[r2SCAN+rVV10] BeTl3Cl5 in I4/mcm: mean Bader charge (Tl) = 0.76 e, mean Bader charge (Be) = 1.72 e, mean Bader charge (Cl) = -0.80 e
[r2SCAN] Ag2LaSr2 in P4/mbm: mean Bader charge (Sr) = 1.23 e, mean Bader charge (La) = 0.48 e, mean Bader charge (Ag) = -1.47 e